Computed values

Calculations on ordered KI1.5Cl0.5 [R-3m] with derived from G₀W₀@HSE06 yield a band gap increase from HSE06 to G0W0 of 1.84 eV.